Calculated properties

CuTi₁₆V₇O₄₀ [P1̄, no. 2] by r²SCAN+U (remark: the magnetic order is undecided) -> magnetic moment per formula unit 0.00 μB